Computed values

Ti2O3 in Cc by r²SCAN -> critical temperature for antiferromagnetic order 140 K, magnetic transition temperature (MFA) 216 K, width of the magnon spectrum 208 meV, maximum magnon propagation speed 26 km s⁻¹
In₂Ga₃As₃S₃ in Pmm2, No. 25, at a temperature of 300 K by r²SCAN+rVV10 -> median mean free path of heat-carrying phonons 45 nm, median speed of heat-carrying phonons 1.9 km s⁻¹, median τ of heat-carrying phonons 24 ps
AlSiP₃ in Pnma, No. 62, substitutional C on the P site (CP), Wyckoff position 8d at (0.11, 0.06, 0.61) by HSE06 -> ε(-/0) − Ev 0.02 eV, Ec − ε(-/0) 0.85 eV
Pt(NH₃)₂(NO₂)₂ in C2/m, No. 12 by r²SCAN+rVV10 -> splitting of the top two valence bands 0.16 eV
TiSn₂O₄ in P4₂/mbc, No. 135, O vacancy (VO), 8g (0.34, 0.84, 0.25) by DD-RSH-CAM (remark: further charges may be stable) -> ε(+/2+) − Ev 0.97 eV, Ec − ε(+/2+) 1.36 eV, ε(0/+) − Ev 1.53 eV, Ec − ε(0/+) 0.80 eV
α-BiTaO₄, Bi vacancy (VBi) by r²SCAN with HSE06 band edges -> ε(2+/3+) − Ev 0.41 eV, Ec − ε(2+/3+) 4.05 eV, ε(+/2+) − Ev 0.93 eV, Ec − ε(+/2+) 3.53 eV, ε(3-/+) − Ev 1.18 eV, Ec − ε(3-/+) 3.27 eV
sinnerite (Cu₆As₄S₉) by r²SCAN -> centroid of the occupied S 3p PDOS (E_VBM = 0) -4.59 eV
K₃USn₂Se₆ in C2/m, No. 12 by r²SCAN+rVV10 shifted to the HSE06 gap -> calculated absorption onset relative to the band gap 0.27 eV, threshold energy for direct absorption of 10 per micrometer 2.05 eV, direct-transition absorption coefficient α(589 nm) 12 per μm, η_max of an ideal 0.5 μm thick solar cell (direct transitions only) 25.1 %
F-43m GaP(110) on I-42d CuGaSe2(110) by r²SCAN+rVV10 with dielectric-dependent hybrid r²SCAN band edges -> barrier height for holes going from GaP to CuGaSe₂ -0.33 eV
6H-SiC in P63mc by r²SCAN -> rate of change of the band gap with pressure -0.1 meV/GPa, calculated derivative of the band gap with respect to ln V 0.02 eV, calculated rate of change of the minimum vertical gap with the natural logarithm of volume -0.22 eV, bulk modulus under hydrostatic loading 228 GPa; vs experiment: bulk modulus 215 GPa (6H, single crystal); SiC (6H, P63mc): pressure slope of the gap 2 meV/GPa (29 K, indirect, N-doped, up to 5 GPa)
V₂Pt₉Ag in P4/mmm, No. 123 by r²SCAN -> V 3d contribution to N(EF) in states per eV per V atom 1.18, Pt 5d contribution to N(EF) in states per eV per Pt atom 0.84, Ag 4d contribution to N(EF) in states per eV per Ag atom 0.18
Yb4Al6PoO12 in I-43m by r²SCAN -> average Bader volume of Yb 18.5 Å3, average Bader volume of Al 3.5 Å3, average Bader volume of Po 66.5 Å3, average Bader volume of O 18.9 Å3